Calculated properties

DFT-PBE predicts that URhSb [F4̄3m, #216] has a density of 10.89 g/cm³, an atomisation energy per atom of 5.40 eV atom⁻¹ and a density of states at the Fermi level of 2.94 per eV per atom.